DFT results

formula & symmetry & case & functional & result \\
\hline
Ba3Mg2Bi4 & C2/m & - & r2SCAN+rVV10 & energy above the convex hull 68 meV atom⁻¹; cohesive energy per atom 3.14 eV atom⁻¹; mass density 6.65 g/cm³; DFT+SOC formation energy -0.865 eV atom⁻¹ \\
Na2Li2PbO4 & C2/m & - & r²SCAN & Li quadrupolar coupling constant CQ (absolute value) 0.106 MHz; max. NQR freq. (Li) 0.056 MHz; EFG tensor eigenvalue Vzz for Pb -23.0 ×10²¹ V/m²; EFG asymmetry (Pb) 0.49 \\
HoYSe2Br2 & Pmm2 & - & r2SCAN+rVV10 shifted to the HSE06 gap & static refractive index n(0) 2.21; electronic part of the relative permittivity (εel) 4.91; refractive index n (λ = 589 nm) 2.33; zero-frequency electronic birefringence Δn(0) 0.181; birefringence at a wavelength of 589 nm 0.247; Abbe number 14 \\
La2AgO4 & I4/mmm & - & r²SCAN & D(EF) 0.078 per eV per atom \\
SnTe & P6_3/mmc & - & r2SCAN+rVV10 & imaginary dielectric function ε2 (interband only) at 3 eV 19; imaginary dielectric function ε2 (interband only) at 5 eV 7.0 \\
HfTiS3Se & Cm & N substituting for S (site 6 of 6), 1 in 18 & MACE-MPA-0+D3(BJ) (machine-learned potential) & energy of substitution 0.86 eV \\
SrRhAl4Si2 & P4/mmm & - & r²SCAN & imaginary dielectric function ε2 (interband only) at 3 eV 18; imaginary dielectric function ε2 (interband only) at 5 eV 8.8 \\
K3PmDy2O6 & C2/m & - & r²SCAN & E(VB) − E(VB−1) 0.00 eV \\
Ag2CdSiS2Se2 & C2 & uniaxial strain ∥ [010]: +1.6% & HSE & average electron effective mass 0.18 m₀ \\
C12H24N2O6S2V & P1 & - & r2SCAN+rVV10 & V/N 8.8 Å³/atom \\
C6H14O5 & P2_1 & - & r2SCAN+rVV10 & energy above the convex hull 156 meV atom⁻¹; cohesive energy per atom 4.26 eV atom⁻¹; mass density 1.47 g/cm³ \\
LiPuO2(PO4) & P-1 & - & r2SCAN+U & magnitude of ms(Pu) with SOC 1.51 μB; net spin magnetisation including spin-orbit coupling 1.86 μB per formula unit \\